At the r2SCAN meta-GGA level, VFe4AlSi2 (R3m, No. 160) (ordered, space group R3m, 50% unlike pairs) shows an energy per atom referenced to the R-3m-ordered phase with 100% unlike pairs of 39.83 meV/atom.